First-principles data

CuO in Pca21, orthorhombic, on the lattice of SnO by r2SCAN+rVV10 -> average nearest-neighbor distance ⟨d_NN⟩ 1.808 Å, average of the 3 shortest interatomic distances from the Cu site 1.840 Å